Computed values

Within DFT-r2SCAN, Fe3PtP4 (Pm) is found to have a cell volume per atom of 12 Å3/atom.

Within DFT-PBEsol, BaMgO2 (P4/nmm) is found to have a cell volume per atom of 15 Å3/atom.